First-principles data

N-type carriers in Cl4 Zr1 in P2/c was studied in HSE06 with spin–orbit coupling, where its Seebeck coefficient at 600 K and a carrier concentration of 1e+18 cm⁻³ equals -790 μV K⁻¹, its Seebeck coefficient at 600 K and a carrier concentration of 1e+19 cm⁻³ equals -592 μV K⁻¹, its Seebeck coefficient at 600 K and a carrier concentration of 1e+20 cm⁻³ equals -394 μV K⁻¹ and its Seebeck coefficient at 600 K and a carrier concentration of 1e+21 cm⁻³ equals -198 μV K⁻¹.
Within HSE06 with spin–orbit coupling, holes in SrC2O4·H2O in P-1 (remark: The holes are so heavy that they may hop rather than move in bands, which the calculation assumes) is found to have a Seebeck coefficient at 600 K and a carrier concentration of 1e+18 cm⁻³ of 822 μV K⁻¹, a Seebeck coefficient at 600 K and a carrier concentration of 1e+19 cm⁻³ of 624 μV K⁻¹, a Seebeck coefficient at 600 K and a carrier concentration of 1e+20 cm⁻³ of 426 μV K⁻¹ and a Seebeck coefficient at 600 K and a carrier concentration of 1e+21 cm⁻³ of 227 μV K⁻¹.
Hole transport in okayamalite (Ca2SiB2O7) was studied in r2SCAN with spin–orbit coupling (remark: The holes are so heavy that they may hop rather than move in bands, which the calculation assumes), where its Seebeck coefficient at 600 K and a carrier concentration of 1e+18 cm⁻³ equals 865 μV K⁻¹, its Seebeck coefficient at 600 K and a carrier concentration of 1e+19 cm⁻³ equals 667 μV K⁻¹, its Seebeck coefficient at 600 K and a carrier concentration of 1e+20 cm⁻³ equals 469 μV K⁻¹ and its Seebeck coefficient at 600 K and a carrier concentration of 1e+21 cm⁻³ equals 270 μV K⁻¹.
Within r2SCAN with spin–orbit coupling, n-type carriers in Al1 Ba2 Li1 S4 in P2_1/m is found to have a Seebeck coefficient at 600 K and a carrier concentration of 1e+18 cm⁻³ of -503 μV K⁻¹, a Seebeck coefficient at 600 K and a carrier concentration of 1e+19 cm⁻³ of -308 μV K⁻¹ and a Seebeck coefficient at 600 K and a carrier concentration of 1e+20 cm⁻³ of -131 μV K⁻¹.
N-type carriers in Be4 Se1 Te3 in P-4m2 was studied in r2SCAN with spin–orbit coupling, where its Seebeck coefficient at 600 K and a carrier concentration of 1e+18 cm⁻³ equals -535 μV K⁻¹, its Seebeck coefficient at 600 K and a carrier concentration of 1e+19 cm⁻³ equals -341 μV K⁻¹, its Seebeck coefficient at 600 K and a carrier concentration of 1e+20 cm⁻³ equals -173 μV K⁻¹ and its Seebeck coefficient at 600 K and a carrier concentration of 1e+21 cm⁻³ equals -61 μV K⁻¹.
N-type carriers in Ag2 Ba1 Se4 Si1 in I222 was studied in HSE06 with spin–orbit coupling, where its Seebeck coefficient at 600 K and a carrier concentration of 1e+18 cm⁻³ equals -408 μV K⁻¹, its Seebeck coefficient at 600 K and a carrier concentration of 1e+19 cm⁻³ equals -222 μV K⁻¹ and its Seebeck coefficient at 600 K and a carrier concentration of 1e+20 cm⁻³ equals -102 μV K⁻¹.
Holes in Y2SiO5 in P21/c was studied in HSE06 with spin–orbit coupling, where its Seebeck coefficient at 600 K and a carrier concentration of 1e+18 cm⁻³ equals 752 μV K⁻¹, its Seebeck coefficient at 600 K and a carrier concentration of 1e+19 cm⁻³ equals 554 μV K⁻¹, its Seebeck coefficient at 600 K and a carrier concentration of 1e+20 cm⁻³ equals 355 μV K⁻¹ and its Seebeck coefficient at 600 K and a carrier concentration of 1e+21 cm⁻³ equals 155 μV K⁻¹.
Within HSE06 with spin–orbit coupling, electrons in BPS4 in I222 is found to have a Seebeck coefficient at 600 K and a carrier concentration of 1e+18 cm⁻³ of -642 μV K⁻¹, a Seebeck coefficient at 600 K and a carrier concentration of 1e+19 cm⁻³ of -444 μV K⁻¹, a Seebeck coefficient at 600 K and a carrier concentration of 1e+20 cm⁻³ of -250 μV K⁻¹ and a Seebeck coefficient at 600 K and a carrier concentration of 1e+21 cm⁻³ of -89 μV K⁻¹.
N-type carriers in S3 Se1 Sn2 in Cm was studied in r2SCAN with spin–orbit coupling, where its Seebeck coefficient at 600 K and a carrier concentration of 1e+18 cm⁻³ equals -638 μV K⁻¹, its Seebeck coefficient at 600 K and a carrier concentration of 1e+19 cm⁻³ equals -440 μV K⁻¹, its Seebeck coefficient at 600 K and a carrier concentration of 1e+20 cm⁻³ equals -247 μV K⁻¹ and its Seebeck coefficient at 600 K and a carrier concentration of 1e+21 cm⁻³ equals -88 μV K⁻¹.
N-type carriers in As1 P1 Pt1 in P2_13 was studied in HSE06 with spin–orbit coupling, where its Seebeck coefficient at 600 K and a carrier concentration of 1e+18 cm⁻³ equals -524 μV K⁻¹, its Seebeck coefficient at 600 K and a carrier concentration of 1e+19 cm⁻³ equals -332 μV K⁻¹, its Seebeck coefficient at 600 K and a carrier concentration of 1e+20 cm⁻³ equals -177 μV K⁻¹ and its Seebeck coefficient at 600 K and a carrier concentration of 1e+21 cm⁻³ equals -106 μV K⁻¹.
Hole transport in Ba1 O4 Se1 in Pnma was studied in r2SCAN with spin–orbit coupling (remark: The holes are so heavy that they may hop rather than move in bands, which the calculation assumes), where its Seebeck coefficient at 600 K and a carrier concentration of 1e+18 cm⁻³ equals 825 μV K⁻¹, its Seebeck coefficient at 600 K and a carrier concentration of 1e+19 cm⁻³ equals 626 μV K⁻¹, its Seebeck coefficient at 600 K and a carrier concentration of 1e+20 cm⁻³ equals 428 μV K⁻¹ and its Seebeck coefficient at 600 K and a carrier concentration of 1e+21 cm⁻³ equals 234 μV K⁻¹.
Within r2SCAN with spin–orbit coupling, hole transport in sarcopside-type Mg3(PO4)2 (remark: The holes are so heavy that they may hop rather than move in bands, which the calculation assumes) is found to have a Seebeck coefficient at 600 K and a carrier concentration of 1e+18 cm⁻³ of 834 μV K⁻¹, a Seebeck coefficient at 600 K and a carrier concentration of 1e+19 cm⁻³ of 636 μV K⁻¹, a Seebeck coefficient at 600 K and a carrier concentration of 1e+20 cm⁻³ of 437 μV K⁻¹ and a Seebeck coefficient at 600 K and a carrier concentration of 1e+21 cm⁻³ of 236 μV K⁻¹.